DFT results

Calculations on the barium calcium zirconium oxide BaCaZr2O6 (Cmmm, no. 65) with r²SCAN yield an electron band mass of 0.56 mₑ.